Simulation summary

crystal & symmetry & system & functional & ΔE$_{RPA}$(top − best non-top site) for CO [eV] & energy of on-top H relative to its most favourable other adsorption site in the random phase approximation [eV] \\
\hline
L12 Pt3In & Pm-3m & (111) surface & the study of adsorption in the RPA (on RPBE's orbitals and structures) & 0.05 & 0.21 \\